C14H10F6N6 (C2/c) by r2SCAN+rVV10 → energy above the convex hull 297 meV/atom, atomisation energy per atom 4.97 eV atom⁻¹, volumetric mass density 1.80 g/cc
NaCl-type BaO, Ba interstitial (Ba_i) by hybrid DFT (HSE06) (remark: further charges may be stable) → (2+/1+) thermodynamic transition level above the valence band edge 3.32 eV, (2+/1+) thermodynamic transition level below the conduction band edge 0.00 eV, (1+/0) thermodynamic transition level above the valence band edge 3.32 eV, (1+/0) thermodynamic transition level below the conduction band edge 0.00 eV